formula & space group & functional & bulk modulus by AFQMC [GPa] & volume by AFQMC [Å³ per atom] & correction by AFQMC to the volume [%] \\
\hline
Si3As4 & P-43m & AFQMC on the volume (with the RPA's size correction) & 71.5 & 21.31 & -1.3 \\